Task: estimate the DFT-r2SCAN result for RbNaN₄ (I4₁/amd).
Answer: conventional cell volume 417.1 Å³ and number of formula units Z 4

Q: What does MACE-MPA-0 (machine-learned potential) give for MgZnS₂ (P4̄m2)?
A: The conventional cell volume is 86.64 Å³, the number of formula units Z is 1 and the volume per atom is 21.66 Å³.

Task: estimate the DFT-r2SCAN result for HfZr3O8 (I-42m).
Answer: conventional cell volume (24 atoms) 270.0 Å³

Task: estimate the r²SCAN+rVV10 result for MnTeSe (P3m1).
Answer: conventional cell volume 70.29 Å³, number of formula units Z 1 and volume per atom 23.43 Å³

Task: estimate the DFT-r2SCAN result for CoHF₃·H₂O (P1).
Answer: conventional cell volume (Z = 1) 68.88 Å³

Q: What does DFT-r2SCAN give for Ti₆GaSn₂ (P6̄2m)?
A: The conventional cell volume (Z = 1) is 163.4 Å³.

Task: estimate the DFT-r2SCAN result for LiTaRuPb (F-43m).
Answer: conventional cell volume 260.0 Å³ and number of atoms in the cell 16

Q: What does DFT-r2SCAN give for Zr₅Sn₁₃O₃₆ (P1̄)?
A: The conventional cell volume is 652.9 Å³ and the number of atoms in the cell is 54.